First-principles data

r²SCAN gives vacancy-ordered double perovskite cesium hexabromostannate(IV) a volume of the conventional unit cell of 1325 Å³, a number of atoms in the cell of 36 and a volume per atom of 36.81 Å³.
r²SCAN predicts that CsSc3(SeO3)2F6 (P-3m1) has a unit-cell volume (Z = 1) of 299.3 Å³.
r²SCAN predicts that BaSrMg2Si2 (P4mm, no. 99) has a cell volume V of 163.1 Å³ and a number of atoms in the cell of 6.
PET-OMat-S (machine-learned potential) gives Ta2Co5NiAl4 (I4/mmm, no. 139) a volume of the conventional unit cell (Z = 2) of 300.3 Å³.
r2SCAN+rVV10 gives FrPaO3 (Pm-3m, no. 221) a volume of the unit cell of 87.75 Å³ and a number of formula units Z of 1.
GGA-PBEsol predicts that Sn3Ge4C3 (Cm, no. 8) has a unit-cell volume of 353.8 Å³ and a number of atoms in the cell of 20.
GGA-PBE predicts that wurtzite InSb (P63mc) has a unit cell volume of 144.3 Å³, a number of atoms in the cell of 4 and a volume per atom of 36.08 Å³.
r²SCAN gives Ba3BiO6 (P21/c, no. 14) a unit-cell volume of 367.8 Å³ and a number of formula units Z of 2.
GGA-PBE gives AgMnSbO6 (P312) a cell volume (9 atoms) of 107.6 Å³.
GGA-PBEsol predicts that PtPd2 (Cmcm, no. 63) has a unit cell volume (Z = 4) of 176.0 Å³.
SCAN+rVV10 predicts that LaYO2Te (I4mm, no. 107) has a unit cell volume of 205.4 Å³, a number of atoms in the cell of 10 and a volume per atom of 20.54 Å³.
r2SCAN+D3(BJ)-ATM gives Zr2TaNbO8F2 (P2, no. 3) a conventional cell volume of 185.1 Å³, a number of formula units Z of 1 and a volume per atom of 13.22 Å³.